Computed values

Formula & Space group & Method & Result \\
\hline
Tl₂MnSiSe₄ & I-42m, #121 & r2SCAN & E_form -0.66 eV atom⁻¹ \\
GeSiO₄ & I-4, #82 & HSE03 & calculated lowest direct band-gap energy E_dir 6.478 eV \\